DFT results

tetragonal Rb2UI2Cl4 [I4/mmm] by r2SCAN+U => opposite-spin valence band edge below the VBM 0.63 eV, width of the fully spin-polarized energy window above the CBM 0.92 eV
KTlPaCl6 [P-31c] by r2SCAN+rVV10 => opposite-spin valence band edge below the VBM 2.33 eV, width of the fully spin-polarized energy window above the CBM 0.35 eV